SOGGA predicts that Sr₂AuAs (Fm3̄m) has a volume of the unit cell (Z = 4) of 419.9 Å³ and a volume per atom of 26.25 Å³.
PBEsol+D3 gives Al₂SeS (R3m) a unit cell volume (hexagonal axes) of 272.9 Å³ and a number of formula units Z of 3.
r2SCAN+rVV10 predicts that Cd₃Be₂SeTe₄ (I4̄m2) has a cell volume of 561.8 Å³ and a number of formula units Z of 2.
vdW-DF2 gives PdAg3Sn4 (P2/m) a conventional cell volume (Z = 1) of 215.8 Å³ and a volume per atom of 26.98 Å³.
DFT-r2SCAN gives Zr6MoCu (Pmmm) a unit-cell volume of 164.6 Å³ and a number of atoms in the cell of 8.
DFT-PBE gives TiMo₂ (Fmmm) a unit cell volume of 191.0 Å³ and a number of formula units Z of 4.
r2SCAN+rVV10 predicts that Ag₂SiS₃ (C2/m) has a unit-cell volume of 514.8 Å³ and a number of formula units Z of 4.
r2SCAN+rVV10 gives Pb2BiSbO6 (R3) a cell volume (hexagonal axes, 30 atoms) of 453.3 Å³.
DFT-HSE06 predicts that In2BiS (R-3m) (remark: doubtful: it relaxed to a cell whose proportions differ from the given one's by over 8%) has a unit cell volume (hexagonal axes, 12 atoms) of 315.6 Å³ and a volume per atom of 26.30 Å³.
MACE-MPA-0 (machine-learned potential) gives Zr₃NbTi₄Si₈ (Pmm2) a unit cell volume of 257.8 Å³, a number of formula units Z of 1 and a volume per atom of 16.11 Å³.
HSE06+D3 predicts that CBr₃F₃Ge (C2/m) has a volume of the unit cell of 838.9 Å³ and a number of formula units Z of 4.
SOGGA predicts that BaCaTaNbO₆ (F4̄3m) has a unit cell volume (40 atoms) of 521.0 Å³.
DFT-PBEsol gives IrPtAg₃Al₅ (P4mm) a unit cell volume (Z = 1) of 152.7 Å³.
DFT-r2SCAN gives AcPt2Al3 (C2/m) a unit cell volume of 707.8 Å³ and a number of atoms in the cell of 36.
r2SCAN+D4 predicts that WTe₂O₇ (Pmn2₁) has a unit-cell volume of 314.6 Å³ and a number of formula units Z of 2.
DFT-r2SCAN predicts that LaPtP (P6₃/mmc) has a unit-cell volume of 127.4 Å³ and a number of formula units Z of 2.
MACE-MPA-0 (machine-learned potential) gives SnGeSc₄Se₈ (R3m) a cell volume (hexagonal axes) of 1135 Å³ and a number of formula units Z of 3.
DFT-r2SCAN gives monoclinic zirconia (P2₁/c) a cell volume of 141.7 Å³, a number of formula units Z of 4 and a volume per atom of 11.80 Å³.
DFT-PBE predicts that CoNi₂Al₃ (P4/mmm) has a cell volume of 71.63 Å³, a number of formula units Z of 1 and a volume per atom of 11.94 Å³.
DFT-PBE gives InLu₃O₆ (Pm) a unit-cell volume of 143.5 Å³, a number of atoms in the cell of 10 and a volume per atom of 14.35 Å³.
DFT-r2SCAN gives LiTlSe₂ (P4̄m2) a volume of the conventional unit cell (Z = 1) of 108.8 Å³.
OFR2 predicts that Ru2CO (R3m) has a unit-cell volume (hexagonal axes, 12 atoms) of 127.0 Å³ and a volume per atom of 10.58 Å³.
PET-OMAD-S (machine-learned potential) predicts that zinc-blende gallium antimonide (F4̄3m) has a volume of the conventional unit cell of 228.1 Å³ and a number of formula units Z of 4.
DFT-PBEsol gives AgCu₂Sn (Pmmn) a volume of the conventional unit cell (Z = 2) of 122.5 Å³.
PET-MAD-S 1.6 (machine-learned potential) gives BaZnOPo (P6₃mc) a unit cell volume of 212.8 Å³ and a number of atoms in the cell of 8.
r2SCAN+rVV10 predicts that PtTi₂O₆ (P3̄1m) has a conventional cell volume of 104.2 Å³ and a number of atoms in the cell of 9.
PET-OMat-S (machine-learned potential) gives VTi₂SiC₄ (P3m1) a unit cell volume of 97.16 Å³, a number of formula units Z of 1 and a volume per atom of 12.14 Å³.
DFT-r2SCAN predicts that Cd2HgS2Se (Imm2) has a volume of the unit cell (Z = 2) of 320.6 Å³.
DFT-PBEsol predicts that TaZn₇ (Fm3̄m) has a cell volume (32 atoms) of 466.7 Å³.
r2SCAN+D3(BJ)-ATM gives In₃Al₂AsSb₄ (I4̄m2) a cell volume of 617.7 Å³, a number of formula units Z of 2 and a volume per atom of 30.88 Å³.
DFT-r2SCAN gives BaAcSbO₄ (I4mm) a unit cell volume (Z = 2) of 269.2 Å³.
DFT-PBE predicts that Ti₂MoWSi₈ (C222) has a unit-cell volume of 332.9 Å³ and a number of atoms in the cell of 24.